Compound, Symmetry, Method, Remark, Result
Ni4CuAl, P-1, r2SCAN meta-GGA, -, net magnetic moment 1.09 μB/formula unit
orthorhombic CoVAs2, Pmn21, GGA-PBE, another spin order may be lower, magnetic moment 1.77 μB/formula unit
IrWO4, I41md, SOGGA, -, magnetic moment per formula unit 0.00 μB
triclinic TiVWFe5Co4, P1, r2SCAN meta-GGA, doubtful; another spin order may be lower, M_tot 10.66 μB per formula unit
tetragonal VPd6Bi, P4/mmm, r2SCAN meta-GGA, -, total magnetic moment 0.00 μB per formula unit
cubic Ag6SnWS8, F-43m, r2SCAN meta-GGA, -, magnetic moment 0.00 μB/formula unit
rhombohedral Sc2GeTe4, R-3m, vdW-DF3-opt2, -, total magnetic moment 0.00 μB/formula unit
orthorhombic KAlICl3, Pna21, r2SCAN meta-GGA, -, net magnetic moment 0.00 μB per formula unit
rhombohedral Na3Fe3NiO8, R-3m, GGA-PBE, doubtful; another spin order may be lower, total magnetic moment 3.0 μB per formula unit
trigonal SrFe2O6, P-31m, r2SCAN meta-GGA, not the ground state, total spin moment 6.00 μB per formula unit
Ti2ReTc5, R-3m, r2SCAN meta-GGA, -, M_tot 0.00 μB per formula unit
orthorhombic Zn2VO4, Imma, r2SCAN meta-GGA, -, net magnetic moment 0.00 μB/formula unit